First-principles data

PBE+U linear response, Monte Carlo gives AuF6Fe (Fm-3m) (transition: Curie) a Curie temperature by linear response of 693 K. PET-OMat-S (machine-learned potential) gives TiWMoAl5 (P4/mmm) a lowest optical phonon at the zone centre (negative if imaginary) of 108.1 cm⁻¹. r2SCAN+rVV10 predicts that Rb2S2Te (Imm2) has a volume of 31.4 Å³/atom. DFT-HSE06 predicts that CdF7RbZr (Cmcm) has a theoretical band gap of 7.55 eV. DFT-r2SCAN gives CuGa2LuZr2 (Cmcm) (nonmagnetic calculation) a density of 7.95 g/cm³, a cohesive energy of 4.69 eV/atom and a states at Fermi level of 0.934 per eV per atom. DFT-r2SCAN gives brannerite-type CdO6V2 (C2/m) (gap: HSE06, wavelength: 589, thickness: 500) a theoretical Kane energy of the transition across the least direct gap of 0.17 eV. DFT-r2SCAN predicts that Br4HgTl2 (P4/mmm) has a formation energy of -0.79 eV/atom. DFT-PBE gives CrB-type SiY a density of states within about 0.2 eV of the Fermi level of 0.535 states/eV per atom and a mean Fermi velocity of 4.317 10⁵ m/s. DFT-PBE gives BrClK2 (P4/mmm) a hole mass (harmonic mean over directions) of 1.534 m_e and an energy of mixing from KCl and KBr in the Fm-3m structure of 8.838 meV/atom. r2SCAN+U predicts that Fe2O7P2 (P2_1/c) has a largest atomic moment of 3.45 μB, a magnetisation of 0.00 T and a lead of parallel spins over the best other order of -9 meV per magnetic atom. DFT-PBE predicts that Zn substituting for Si (next to 3 Ni and 6 Pd) in GeNi3Pd3Si2 (P3) (1 in every 6 substituted) has a density of states within about 0.4 eV of the Fermi level of 0.369 states/eV per atom. LDA (VWN) predicts that hexagonal La2O2S (P-3m1) (remark: doubtful) has an electron effective mass of 0.96 m_e.